Formula, Space group, Case, Functional, Surface energy per unit area [J/m²]
ScAlTeO6, P-31c, "(0001) surface, ending in half a plane of Sc over 3 O", DFT-r2SCAN, 1.50
rhombohedral Y9Ga5S21(02-21) surface, "R3, No. 146", -, DFT-r2SCAN, 0.72